Simulation summary

Formula	Symmetry	Functional	Result
Al3PAs2	I-4m2	SCAN	unit-cell volume (12 atoms) 264.2 Å³
monoclinic In₂S₇Sn₃	P2₁/m	r²SCAN	unit-cell volume 557.0 Å³; number of atoms in the cell 24
rhombohedral O₂SnZn	R-3m	rev-vdW-DF2	unit-cell volume (hexagonal axes) 370.5 Å³; number of formula units Z 6
PtSnSe3	Pnma	rev-vdW-DF2	unit-cell volume 466.8 Å³; number of atoms in the cell 20; volume per atom 23.34 Å³
AlC₂Zr₃ MAX phase	P6₃/mmc	r²SCAN	unit-cell volume (Z = 2) 192.1 Å³
tetragonal MoNi₂Ru	P4/mmm	r2SCAN+SOC	unit-cell volume 50.03 Å³; number of atoms in the cell 4
monoclinic AlGaLa₄	C2/m	r²SCAN	unit-cell volume 355.6 Å³; number of formula units Z 2
MgSc₂Se₄ spinel	-	r²SCAN	unit-cell volume 1396 Å³; number of atoms in the cell 56